Simulation summary

* antiperovskite Fe3ZnC: PET-OMat-S (machine-learned potential) cell volume 53.20 Å³, number of atoms in the cell 5